r²SCAN run on Sn₃PdHf₅ [P6₃/mcm] finished: electronic density of states at the Fermi level N(E_F) = 0.63 per eV per atom
r²SCAN run on Co₄HfSc [F-43m] finished: electronic density of states at the Fermi level N(E_F) = 0.92 per eV per atom
r²SCAN run on AuRuLa₂C [P4/mmm] finished: electronic density of states at the Fermi level N(E_F) = 0.47 per eV per atom
r²SCAN run on Co2PdSn4 [R-3m] finished: electronic density of states at the Fermi level N(E_F) = 0.53 per eV per atom
r²SCAN run on ZrSc₃ [Imm2] finished: electronic density of states at the Fermi level N(E_F) = 1.09 per eV per atom
r²SCAN run on Y7Au2Se2 [Imm2] finished: electronic density of states at the Fermi level N(E_F) = 0.56 per eV per atom
r2SCAN+rVV10 run on RhSr₂Sb₂ [C2/m] finished: electronic density of states at the Fermi level N(E_F) = 0.62 per eV per atom
r²SCAN run on AlScGe₂ [P4/mmm] finished: electronic density of states at the Fermi level N(E_F) = 0.45 per eV per atom
r²SCAN run on Nb2RuPd [P4/mmm] finished: electronic density of states at the Fermi level N(E_F) = 0.66 per eV per atom
r2SCAN+U run on CuAg₂LaF₈ [P-1] finished: electronic density of states at the Fermi level N(E_F) = 0.40 per eV per atom
r²SCAN run on RhCrTaTi [F-43m] finished: electronic density of states at the Fermi level N(E_F) = 0.28 per eV per atom
r²SCAN run on ZnCoFe₁₄ [Cmmm] finished: electronic density of states at the Fermi level N(E_F) = 0.54 per eV per atom
r2SCAN+U run on Fe₂La₂O₇ [Fd-3m] finished: electronic density of states at the Fermi level N(E_F) = 0.18 per eV per atom
r²SCAN run on Zn₁₁PdSr [C2/m] finished: electronic density of states at the Fermi level N(E_F) = 0.36 per eV per atom
r²SCAN run on Sr2LaPd [Cmcm] finished: electronic density of states at the Fermi level N(E_F) = 0.79 per eV per atom
r²SCAN run on Al₈Ir₂Si [C2/m] finished: electronic density of states at the Fermi level N(E_F) = 0.21 per eV per atom
r²SCAN run on YAu3 [Pm-3n] finished: electronic density of states at the Fermi level N(E_F) = 0.12 per eV per atom
r²SCAN run on TiRuIr2 [P4/mmm] finished: electronic density of states at the Fermi level N(E_F) = 1.01 per eV per atom
r²SCAN run on Ga₃ZnZr₂ [R-3m] finished: electronic density of states at the Fermi level N(E_F) = 0.46 per eV per atom
r2SCAN+rVV10 run on BiLa₃Te₂ [Immm] finished: electronic density of states at the Fermi level N(E_F) = 0.55 per eV per atom
r²SCAN run on AlIn₂Pd₄La [R-3m] finished: electronic density of states at the Fermi level N(E_F) = 0.49 per eV per atom
r²SCAN run on Au₆Ag₅ [C2/m] finished: electronic density of states at the Fermi level N(E_F) = 0.26 per eV per atom
r²SCAN run on Fe2Rh5Ir [I4/mmm] finished: electronic density of states at the Fermi level N(E_F) = 0.88 per eV per atom
r²SCAN run on Y3Ni2 [R-3] finished: electronic density of states at the Fermi level N(E_F) = 1.07 per eV per atom